At the r²SCAN level, CuMnCr4Se8 in F-43m, #216 shows an energy above hull (E_hull) of 1 meV atom⁻¹, a cohesive energy per atom of 3.75 eV atom⁻¹, a density of states at the Fermi level of 0.27 per eV per atom, an unrenormalised electronic heat capacity coefficient of 8.8 mJ/(mol K²) and a crystallographic density D_x of 5.48 g cm⁻³. At the r²SCAN level, LaHfSbO6 in P312, #149 shows a constant-volume heat capacity at 50 K of 33.3 J/(mol K), a constant-volume heat capacity at 100 K of 75.6 J/(mol K), a constant-volume heat capacity at 200 K of 137.7 J/(mol K), a constant-volume heat capacity at 298 K of 172.8 J/(mol K), a constant-volume heat capacity at 600 K of 208.8 J/(mol K) and a constant-volume heat capacity at 1000 K of 218.7 J/(mol K). At the r²SCAN level, KYB12 in Fm-3m, #225 shows an energy above hull (E_hull) of 0.0 meV atom⁻¹, a cohesive energy per atom of 6.02 eV atom⁻¹, a density of states at the Fermi level of 0.05 per eV per atom, an unrenormalised electronic heat capacity coefficient of 1.5 mJ/(mol K²) and a crystallographic density D_x of 3.00 g cm⁻³. According to r²SCAN, V3Zn2N in P4132, #213 has a vibrational entropy at 50 K of 4.2 J/(mol K), a vibrational entropy at 100 K of 26.4 J/(mol K), a vibrational entropy at 200 K of 83.4 J/(mol K), a vibrational entropy at 298 K of 130.2 J/(mol K), a vibrational entropy at 600 K of 224.4 J/(mol K) and a vibrational entropy at 1000 K of 298.8 J/(mol K).